* Zr3PdZn2 (P4/mmm): r²SCAN total magnetic moment per formula unit 0.00 μB
* NaCoH4 (Imma): r²SCAN total spin moment per formula unit 0.00 μB
* KNp2O6 (P4/mmm): r²SCAN magnetic moment 3.00 μB/formula unit
* Cs2ReI6 (Fm-3m): r²SCAN+rVV10 net moment 0.00 μB/formula unit
* InMo3Se3 (P63/m): r²SCAN total magnetic moment 0.00 μB/formula unit
* Hf3PtC2 (Cmcm): r²SCAN magnetic moment 0.00 μB per formula unit
* Sr2CdF6 (P-62m): r²SCAN total spin moment 0.00 μB per formula unit
* Fe7Be5Si7 (I4mm): r²SCAN total magnetic moment per formula unit 0.14 μB
* CuCrBr4 (P2/m): rVV10 (remark: another spin order may be lower) magnetic moment per formula unit 3.00 μB
* MnPdGa4 (P4/nbm): r²SCAN total spin moment per formula unit 0.00 μB
* ScInS3 (P3m1): r²SCAN+rVV10 magnetic moment per formula unit 0.00 μB
* CrAl (Fd-3m): rMS-RPBEl magnetic moment 0.00 μB/formula unit
* BaAg2SnS4 (I222): r²SCAN magnetic moment 0.00 μB per formula unit
* La3Fe2Ge7 (Cmmm): r²SCAN total spin moment 0.00 μB per formula unit
* Li2Cu4AuAsCl (P4/nmm): r²SCAN net moment 0.00 μB/formula unit
* Tl4PbTe3 (I4/mcm): r²SCAN+rVV10 net magnetic moment 0.00 μB per formula unit